DFT results

formula & space group & functional & remark & result \\
\hline
zincblende gallium phosphide & - & DFT (LDA) & - & unit cell volume 159.0 Å³; number of formula units Z 4 \\
intermetallic Ni$_2$InCuSn$_4$ & No. 164 & hybrid DFT (HSE06) & - & conventional cell volume (Z = 1) 157.9 Å³ \\
cesium silver mercury selenide CsAgHgSe$_2$ & No. 67 & DFT (r2SCAN) & - & volume of the unit cell 594.4 Å³; number of formula units Z 4 \\
Y$_2$ScIn$_3$AlGaN$_8$ & No. 8 & DFT (PBE) & - & cell volume V (32 atoms) 399.8 Å³ \\
intermetallic ZrCu & No. 11 & DFT (r2SCAN) & - & volume of the unit cell 69.72 Å³; number of atoms in the cell 4 \\
intermetallic Sc$_2$MgZn & No. 123 & DFT (r2SCAN) & - & unit cell volume 83.72 Å³; number of formula units Z 1 \\
BaSrCu$_2$Cr$_2$As$_4$ & No. 21 & DFT (PBEsol) & - & conventional cell volume 404.0 Å³; number of formula units Z 2; volume per atom 20.20 Å³ \\
Pb$_4$Sn$_2$TaSbO$_{13}$ & No. 5 & r2SCANh & - & unit cell volume (Z = 4) 1188 Å³ \\
PbF$_2$ (lead fluoride) & No. 38 & DFT (r2SCAN) & - & unit cell volume (Z = 6) 285.3 Å³; volume per atom 15.85 Å³ \\
platinum silver carbide PtAgC & No. 164 & DFT (r2SCAN) & - & unit cell volume 76.56 Å³; number of atoms in the cell 6 \\
Cu$_3$TeS & No. 204 & DFT (r2SCAN) & - & conventional cell volume (Z = 8) 712.4 Å³ \\
GaAl2AsN4 & I-42m & DFT (PBEsol) & - & cell volume 189.5 Å³; number of formula units Z 2 \\
La$_2$TeI$_2$ & No. 166 & PBE+D3(BJ) & - & volume of the unit cell (hexagonal axes, Z = 3) 560.2 Å³ \\
lithium zinc aluminum arsenide LiZnAl$_4$As$_5$ & No. 82 & DFT (r2SCAN) & - & unit-cell volume (Z = 2) 468.4 Å³ \\
AgGeP & No. 160 & DFT (PBEsol) & - & unit cell volume (hexagonal axes, 9 atoms) 194.9 Å³ \\
strontium nickel germanide SrNiGe$_2$ & No. 63 & DFT (PBEsol) & - & volume of the conventional unit cell 308.6 Å³; number of formula units Z 4; volume per atom 19.29 Å³ \\
Zr4AlC2Bi & P-6m2 & DFT (r2SCAN) & - & cell volume (8 atoms) 144.6 Å³ \\
RbPuO4 & P21/c & DFT (r2SCAN) & - & unit cell volume (Z = 4) 407.0 Å³ \\
alpha-vanadium pentoxide & No. 59 & PET-OMat-S (machine-learned potential) & doubtful: it relaxed to a cell whose proportions differ from the given one's by over 8% & volume of the conventional unit cell 198.1 Å³; number of formula units Z 2 \\
cubic zirconium carbide & - & rSCAN & - & unit cell volume (8 atoms) 104.1 Å³ \\
V2SiO4 & Fd-3m & r2SCAN+U & - & unit cell volume (Z = 8) 559.4 Å³; volume per atom 9.990 Å³ \\
CdGa4As4Se & R3m & DFT (r2SCAN) & - & volume of the unit cell (hexagonal axes, 30 atoms) 714.0 Å³; volume per atom 23.80 Å³ \\
SnSe3 & C2/m & r2SCAN+rVV10 & - & unit-cell volume (Z = 4) 555.4 Å³ \\
SnGe$_3$S$_4$ & No. 6 & DFT (PBEsol) & - & unit cell volume (8 atoms) 165.5 Å³ \\
magnesium beryllium tin arsenide MgBeSn$_2$As$_4$ & No. 82 & DFT (PBEsol) & - & cell volume V (Z = 2) 393.2 Å³ \\
intermetallic LiIn$_3$ & No. 194 & DFT (r2SCAN) & - & cell volume (8 atoms) 185.8 Å³ \\
SrGeSe$_2$ & No. 15 & r2SCAN+rVV10 & - & unit cell volume 451.4 Å³; number of formula units Z 4 \\
potassium gadolinium phosphide K$_3$GdP$_2$ & No. 72 & r2SCAN+rVV10 & - & volume of the unit cell (Z = 4) 824.6 Å³ \\
strontium hafnium tin oxide Sr$_2$HfSnO$_6$ & No. 123 & DFT (PBEsol) & - & volume of the conventional unit cell (10 atoms) 135.9 Å³; volume per atom 13.59 Å³ \\
γ-titanium aluminide & No. 123 & DFT (PBE) & - & conventional cell volume (Z = 1) 32.45 Å³ \\
LiBaPb$_3$B$_3$N$_6$ & No. 166 & DFT (r2SCAN) & - & unit cell volume (hexagonal axes, 42 atoms) 652.2 Å³ \\
Mg2NiH6 & Fm-3m & DFT (PBE) & - & unit cell volume (Z = 4) 261.0 Å³; volume per atom 7.250 Å³ \\